Calculations on BaF6Ge (#166) with r2SCAN meta-GGA yield a volume of the unit cell (hexagonal axes) of 330.5 Å³ and a number of atoms in the cell of 24.

With r2SCAN meta-GGA, we obtain for Fe4PdW (#216) a volume of the unit cell (Z = 4) of 304.3 Å³.

With HSE06 hybrid DFT, we obtain for AsGa7N2P4 (#160) a volume of the unit cell (hexagonal axes, Z = 3) of 758.3 Å³ and a volume per atom of 18.05 Å³.

With MACE-MPA-0 (machine-learned potential), we obtain for Sb2Zr (#140) a volume of the unit cell (Z = 4) of 294.0 Å³ and a volume per atom of 24.50 Å³.

Calculations on orthorhombic perovskite CaO3Ru with r2SCAN meta-GGA yield a volume of the unit cell of 226.6 Å³ and a number of atoms in the cell of 20.

Calculations on Al2As4In4NSb (#6) with r2SCAN meta-GGA yield a volume of the unit cell of 300.3 Å³ and a number of formula units Z of 1.

With r2SCAN+D3(BJ), we obtain for C12H10Br2CdN2O4 (#2) a volume of the unit cell of 357.8 Å³ and a number of atoms in the cell of 31.

With SevenNet-l3i5 (machine-learned potential), we obtain for BaLi2Sb2Sr (#115) a volume of the unit cell of 212.4 Å³ and a number of formula units Z of 1.

Calculations on Cu2CdTiS2Se2 (C2) with DFT (PBEsol) yield a volume of the unit cell of 336.1 Å³ and a number of atoms in the cell of 16.

Calculations on C6Ta3Ti2W (#164) with r2SCAN+rVV10 yield a volume of the unit cell of 127.4 Å³, a number of formula units Z of 1 and a volume per atom of 10.62 Å³.

Calculations on Cu2HfScSi2 (#11) with r2SCAN meta-GGA yield a volume of the unit cell (Z = 2) of 183.1 Å³.

Calculations on As6Ca4Cu8GePb (#121) with PET-OMAD-S (machine-learned potential) yield a volume of the unit cell (Z = 2) of 711.6 Å³.